DFT results

According to r²SCAN, the Mg0.6Hf0.4O1.4/1L molybdenum disulfide interface (remark: a learned potential made the glass; this method failed its lab check) has a gate dielectric density of 6.130 g/cm³ and an optical dielectric constant of the insulator of 3.437.

At the r²SCAN level, the LuYO3/4H-SiC interface (remark: a learned potential made the glass) shows a gate dielectric density of 7.011 g/cm³ and an optical dielectric constant of the insulator of 3.696.

According to r²SCAN, the Zr0.9Ga0.1O1.95/4H-SiC interface (remark: a learned potential made the glass) has a gate dielectric density of 5.135 g/cm³ and an optical dielectric constant of the insulator of 4.337.

At the r²SCAN level, the Be2La2O5/Si3Ge interface (remark: a learned potential made the glass; this method failed its lab check) shows a gate dielectric density of 5.302 g/cm³ and an optical dielectric constant of the insulator of 3.806.

According to r²SCAN, the scandium disilicate/gallium arsenide interface (remark: a learned potential made the glass; this method failed its lab check) has a gate dielectric density of 2.704 g/cm³ and an optical dielectric constant of the insulator of 2.813.

At the r²SCAN level, the Lu0.7Al0.3O0.91N0.39/4H-SiC interface (remark: a learned potential made the glass) shows a gate dielectric density of 7.86 g/cm³ and an optical dielectric constant of the insulator of 4.06.

According to r²SCAN, the Si0.6Sr0.4O0.97N0.42/4H-SiC interface (remark: a learned potential made the glass) has a gate dielectric density of 3.364 g/cm³ and an optical dielectric constant of the insulator of 2.892.

According to r²SCAN, the Ge0.6Si0.4O2/gallium nitride interface (remark: a learned potential made the glass) has a gate dielectric density of 3.045 g/cm³ and an optical dielectric constant of the insulator of 2.345.